{"formula": "Co4Fe3Mn", "sg": "#229", "case": "neutral Va_Mn, Mn-rich", "xc": "DFT (r2SCAN)", "remark": "ends as Co on Mn's site beside a vacancy of Co", "formation energy before relaxation [eV]": 3.68, "variation of the total magnetic moment [Bohr magnetons]": -1.7}